DFT results

formula & symmetry & case & method & remark & result \\
\hline
Yb4Ge3Si & Pmm2 & - & r²SCAN & - & nearest neighbours (Ge–Si) 2.53 Å; nearest neighbours (Ge–Ge) 2.59 Å; nearest neighbours (Yb–Ge) 2.99 Å \\
RbCa$_{2}$TaO$_{5}$ & Immm, #71 & - & r²SCAN+D3(BJ)-ATM & without LO-TO splitting & highest zone-center phonon frequency 742 cm⁻¹ \\
Sr$_{2}$MnPt$_{7}$P$_{3}$ & I$\bar{4}$m2, #119 & - & r²SCAN & - & elastic constant (C11) 223 GPa; elastic constant (C12) 107 GPa; elastic constant (C13) 123 GPa; elastic constant (C33) 236 GPa; elastic constant (C44) 73.1 GPa; elastic constant (C66) 40.8 GPa \\
TlScS$_{2}$ & P6$_{3}$/mmc, #194 & - & r²SCAN & - & strongest infrared line 217 cm-1; strongest infrared line's intensity 1914 km/mol; total infrared intensity 2751 km/mol; highest polar longitudinal frequency 367 cm-1 \\
K2BaPuO4 & P2/m & - & r²SCAN & - & mean electron effective mass 2.10 electron masses \\
CsBi$_{11}$Fe$_{12}$MoO$_{38}$ & Imm2, #44 & - & r²SCAN+rVV10 & - & net magnetic moment 0.00 μB per atom \\
Pd$_{2}$Ni(100) surface & I4/mmm, #139 & film thickness 5.4 Å & optB88-vdW & - & calculated band gap 0.00 eV \\
SrCrN3 & P21/m & - & r²SCAN & - & states at the Fermi level per eV per atom of its element (Sr 4d) 0.028; states at the Fermi level per eV per atom of its element (Cr 3d) 0.29; states at the Fermi level per eV per atom of its element (N 2p) 0.090 \\